| formula | space group | method | result |
|---|---|---|---|
| F₆InTa | Fm3̄m | SevenNet-l3i5 (machine-learned potential) | unit cell volume 798.2 Å³; number of atoms in the cell 32 |
| CNiSr | P4₂/mmc | GGA-PBEsol | unit cell volume (Z = 2) 104.3 Å³ |
| HfRu₂Si | P4/mmm | DFT-LDA | unit cell volume (4 atoms) 56.24 Å³ |
| Mg8Si3GeO16 | Pm | r²SCAN | unit cell volume (28 atoms) 291.6 Å³ |
| NbP₂Ta | Imm2 | GGA-PBE | unit cell volume 127.6 Å³; number of atoms in the cell 8 |
| Al₂Mo | C2/c | r²SCAN | unit cell volume (Z = 4) 180.7 Å³; volume per atom 15.06 Å³ |
| Ba₂Li₃Sb₄ | Ibam | r2SCAN+rVV10 | unit cell volume 1050 Å³; number of atoms in the cell 36 |
| AlBiGaP | Pmm2 | GGA-PBE | unit cell volume 106.3 Å³; number of atoms in the cell 4 |
| O₉P₃W | Cc | r2SCAN+U | unit cell volume 694.2 Å³; number of formula units Z 4 |
| Heusler alloy GeRu₂Ti | - | HSE | unit cell volume 217.5 Å³; number of formula units Z 4 |
| Nb3Mo5 | Imm2 | PET-OMAD-S (machine-learned potential) | unit cell volume 257.0 Å³; number of formula units Z 2 |
| Lu3Sb2Se | P-3m1 | r²SCAN | unit cell volume 156.2 Å³; number of atoms in the cell 6; volume per atom 26.03 Å³ |
| NiPTh | P4/nmm | r²SCAN | unit cell volume (6 atoms) 109.9 Å³ |
| Ni₇Sc₃Si₄ | C2/m | r²SCAN | unit cell volume 368.8 Å³; number of formula units Z 2 |
| Sr3Fe2TiO9 | P4/mmm | r2SCAN+U | unit cell volume (Z = 1) 174.0 Å³ |
| RbUO3 | Pm-3m | r²SCAN | unit cell volume (5 atoms) 81.30 Å³ |
| AlAsInP | R3m | PET-MAD-S 1.6 (machine-learned potential) | unit cell volume (hexagonal axes, 12 atoms) 291.5 Å³ |
| AlCu₂InSSe₃ | P1 | r²SCAN | unit cell volume 177.1 Å³; number of formula units Z 1; volume per atom 22.14 Å³ |
| PdSb₂ | Pnnm | SCAN | unit cell volume 140.6 Å³; number of formula units Z 2 |
| Na2MgS2 | P-3m1 | r2SCAN+rVV10 | unit cell volume 99.05 Å³; number of formula units Z 1; volume per atom 19.81 Å³ |
| Pd₄Sb₂Y | P4₂/mnm | SevenNet-0 (machine-learned potential) | unit cell volume (Z = 2) 272.8 Å³ |
| Mn2CuH5 | Imm2 | r²SCAN | unit cell volume (Z = 2) 108.3 Å³; volume per atom 6.770 Å³ |
| Ga₃LuO₆ | R3 | MACE-MPA-0+D3(BJ) (machine-learned potential) | unit cell volume (hexagonal axes) 319.1 Å³; number of atoms in the cell 30 |
| Cu₃Mn₄NdO₁₂ | Im3̄ | PBE+U | unit cell volume 414.8 Å³; number of formula units Z 2 |
| InGaS2 | P-3m1 | PET-OMAD-S+D3(BJ) (machine-learned potential) | unit cell volume 179.3 Å³; number of formula units Z 2 |
| Si3Ge7 | R3m | HSE | unit cell volume (hexagonal axes) 660.5 Å³; number of formula units Z 3 |
| DyHo₂Rb₃S₆ | C2/m | r2SCAN+rVV10 | unit cell volume (24 atoms) 639.6 Å³ |
| PdPt₃Sn₄ | Pm | GGA-PBEsol | unit cell volume (Z = 1) 153.3 Å³ |
| Ti4ZrV3Ge4 | I-42m | r²SCAN | unit cell volume (24 atoms) 380.2 Å³ |
| HgZn2Te3 | Imm2 | r2SCAN+rVV10 | unit cell volume (12 atoms) 361.2 Å³ |
| GeO₈Sn₃ | Cmmm | r²SCAN | unit cell volume 272.6 Å³; number of formula units Z 2; volume per atom 11.36 Å³ |
| As₂CdO₆ | P3̄1m | HSE | unit cell volume 99.63 Å³; number of formula units Z 1 |